Q: What does r2SCAN+rVV10 give for ZnO (F-43m)?
A: The cell volume V (8 atoms) is 93.92 Å³.